Calculated properties

r2SCAN meta-GGA gives the (001) surface of Zr5Mo in C2/m a surface energy of 1.71 J/m².
r2SCAN+rVV10 predicts that K<sub>3</sub>I<sub>2</sub>Br in P-3m1, trigonal has a mean phonon frequency (K) of 108 cm-1, a mean phonon frequency (I) of 58 cm-1 and a mean phonon frequency (Br) of 72 cm-1.
r2SCAN meta-GGA gives Y<sub>6</sub>MgZn<sub>5</sub> in Immm, orthorhombic a reflectance (450 nm) of 50 %, a reflectance (550 nm) of 49 %, a reflectance (633 nm) of 51 % and a reflectance (650 nm) of 51 %.
r2SCAN meta-GGA predicts that Y5IrIn2 in Pnma has an electrons per atom (filled shells, In 5p) of 2.6 and a band centre from the Fermi level (filled shells, In 5p) of -1.46 eV.
r2SCAN meta-GGA predicts that NbNi<sub>5</sub>Zn<sub>4</sub> in P4/mmm, tetragonal has a shear modulus of 69.0 GPa, a Young's modulus of 183 GPa, a Poisson ratio of 0.33, a density of 8.92 g/cm³, a hydrostatic bulk modulus of 177 GPa and a universal anisotropy index of 2.4.
DFT-LDA gives C<sub>8</sub>H<sub>9</sub>NTe in P-1, triclinic (remark: doubtful: it includes the strain energy of another functional's geometry) a formation energy of -0.03 eV per atom.
r2SCAN with spin–orbit coupling gives ZrCuSiAs-type LaZnAsO in P4/nmm a valence spin splitting of 0.00 meV, a valence spin splitting coefficient α of 0.00 eV Å, a conduction spin splitting of 0.00 meV and a conduction spin splitting coefficient α of 0.00 eV Å.
r2SCAN meta-GGA predicts that KTlOsF<sub>6</sub> in C2, monoclinic has a sizes of spin moments (with spin-orbit coupling, Os) of 0.94 μB and a net spin moment (with spin-orbit coupling) of 1.89 μB per formula unit.
r2SCAN+rVV10 gives Rb6OTe2 in P-3m1 a quadrupole coupling size (O) of 1.78 MHz, a highest NQR line (O) of 0.534 MHz, a field gradient Vzz (Te) of -2.08 ×10²¹ V/m² and a field gradient's asymmetry (Te) of 0.00.
r2SCAN meta-GGA gives CaMg<sub>2</sub>In<sub>5</sub> in I4/mmm, tetragonal a bulk modulus of 44 GPa.
DFT-LDA predicts that C<sub>2</sub>H<sub>8</sub>ClNOPb in P-1, triclinic has a mean electron effective mass of 2.63 electron masses.
r2SCAN meta-GGA predicts that Hf<sub>2</sub>Co in Pnma, orthorhombic has a colour CIELAB (L*) of 76, a colour CIELAB (a*) of 1, a colour CIELAB (b*) of -3 and a colour CIELAB (C*) of 3.
r2SCAN meta-GGA gives the (010) surface plane of Magnéli phase V<sub>5</sub>O<sub>9</sub> (V-terminated, with O beneath) a work function of 3.65 eV.
HSE06 hybrid DFT predicts that CuSbOS in P4/nmm has a calculated least direct gap of 1.46 eV, a calculated band gap with spin-orbit coupling of 1.00 eV and a calculated least direct gap with spin-orbit coupling of 1.41 eV.
r2SCAN meta-GGA predicts that Al<sub>2</sub>B<sub>3</sub>N<sub>5</sub> in I-4m2, tetragonal (biaxially strained by +1% in the (100) plane) has a volume of 7.7 Å³ per atom.
r2SCAN+rVV10 predicts that TlAgHfSe<sub>3</sub> in P2<sub>1</sub>/m, monoclinic has a nearest neighbours (Ag–Se) of 2.59 Å, a nearest neighbours (Hf–Se) of 2.63 Å and a nearest neighbours (Tl–Se) of 3.28 Å.
r2SCAN+U predicts that KFe(NO<sub>3</sub>)(PO<sub>4</sub>) in P-1, triclinic has a volume of 13.4 Å³ per atom.
r2SCAN meta-GGA predicts that GeP<sub>3</sub> in R-3m, rhombohedral has a plasma energy of 4.3 eV, a root mean square Fermi speed of 0.81 ×10⁶ m/s, a states of both spins at Fermi level of 0.20 per eV per atom, an electron phonon coupling lambda of 0.39, a transport electron phonon coupling of 0.37 and a phonon energy below which half of the transport coupling lies of 17 meV.
BEEF-vdW gives LaGeNO2 in Imma a lowest optical phonon at the zone centre (negative if imaginary) of 69.87 cm⁻¹.
r2SCAN meta-GGA gives Ca<sub>5</sub>Ni<sub>6</sub>Ge<sub>6</sub> in Im-3m, cubic a field gradient Vzz (Ni) of -0.09 ×10²¹ V/m², a field gradient's asymmetry (Ni) of 0.00, a quadrupole coupling size (Ni) of 0.336 MHz, a highest NQR line (Ni) of 0.168 MHz, a field gradient Vzz (Ge) of 0.51 ×10²¹ V/m² and a field gradient's asymmetry (Ge) of 0.00.
In experiments on Sc2O3 (Ia-3), the density is 3.864 g/cm³ (powder, given as specific gravity). DFT (PBEsol) predicts that Sc<sub>2</sub>O<sub>3</sub> in R-3c, rhombohedral has a density of 3.957 g/cm³, a mean distance to the nearest neighbour of 2.060 Å, a lattice constant a of 5.322 Å, a lattice constant c of 14.15 Å and a shortest distance from Sc to another atom of 2.060 Å.
r2SCAN+rVV10 predicts that C<sub>10</sub>H<sub>12</sub>Cl<sub>2</sub>CuN<sub>4</sub>O<sub>2</sub> in P-1, triclinic has a net magnetic moment of 0.00 μB per atom.
r2SCAN+rVV10 predicts that TlAcGeS4 in P21/m has a mean Bader basin volume (Tl) of 30.4 Å³, a mean Bader basin volume (Ac) of 24.3 Å³, a mean Bader basin volume (Ge) of 12.2 Å³ and a mean Bader basin volume (S) of 30.1 Å³.
BLYP gives InBiSbTe in P-1, triclinic (remark: doubtful: it includes the strain energy of another functional's geometry) a formation energy of 0.00 eV per atom.
r2SCAN shifted to the HSE06 gap predicts that CsCaVO<sub>4</sub> in P2<sub>1</sub>/m, monoclinic has an onset of direct absorption at 1 per μm of 5.76 eV, a calculated onset above band gap of 0.11 eV, an onset of direct absorption at 10 per μm of 5.79 eV, a direct absorption at 589 nm of 0.00 per μm and an efficiency of an ideal solar cell 0.5 μm thick by direct absorption of 0.0 %.
r2SCAN with HSE06 band edges predicts that interstitial O in zircon-type YAsO4 in I41/amd (in the growth that favours it most) has a formation energy with Fermi level at valence band top (charge +2) of 1.65 eV, a formation energy with Fermi level at valence band top (charge +1) of 1.94 eV, a formation energy with Fermi level at valence band top (charge 0) of 3.29 eV, a formation energy with Fermi level at valence band top (charge -1) of 6.43 eV and a formation energy with Fermi level at valence band top (charge -2) of 9.78 eV.
r2SCAN meta-GGA predicts that MnRh<sub>3</sub>Ga<sub>4</sub> in P4/mmm, tetragonal has a volume of 13.7 Å³ per atom.
r2SCAN meta-GGA gives CaNi3Al2 in P6/mmm a field gradient Vzz (Ca) of 1.51 ×10²¹ V/m², a field gradient's asymmetry (Ca) of 0.00, a quadrupole coupling size (Ca) of 1.49 MHz, a highest NQR line (Ca) of 0.319 MHz, a field gradient Vzz (Ni) of 1.93 ×10²¹ V/m² and a field gradient's asymmetry (Ni) of 0.12.
r2SCAN+U+rVV10 predicts that MgMn5FeO12 in P1 has a hole mass (at 2° from [1−10]) of 18 m_e.
SevenNet-l3i5 (machine-learned potential) gives Au<sub>2</sub>GeBi<sub>2</sub> in P-1, triclinic a shear modulus (Hill average) of 8.05 GPa, a Young's modulus (Hill average) of 23.02 GPa, a Poisson's ratio (Hill average) of 0.430, a longitudinal speed of sound in a polycrystal of 2.345 km/s, a transverse speed of sound in a polycrystal of 0.823 km/s and an elastic Debye temperature of 95.62 K.
r2SCAN with spin–orbit coupling gives mobile holes (h⁺) in Ag<sub>2</sub>AuAlF<sub>6</sub> in C2/m, monoclinic a Seebeck coefficient at 300 K (doping 1e+18 per cm³) of 755 μV/K, a Seebeck coefficient at 300 K (doping 1e+19 per cm³) of 557 μV/K, a Seebeck coefficient at 300 K (doping 1e+20 per cm³) of 361 μV/K and a Seebeck coefficient at 300 K (doping 1e+21 per cm³) of 182 μV/K.
HSE06 hybrid DFT gives AgZn2GaSe4 in I-42m a calculated smallest direct gap of 1.835 eV.